First-principles data

## Sb2SeTe2 (space group Pm, #6)
MACE-MPA-0+D3(BJ) (machine-learned potential) results
unit cell volume: 297.7 Å³
number of formula units Z: 2

## Sn7Se5Te2 (space group R-3m, #166)
DFT-r2SCAN results
volume of the unit cell (hexagonal axes, 42 atoms): 1203 Å³
volume per atom: 28.63 Å³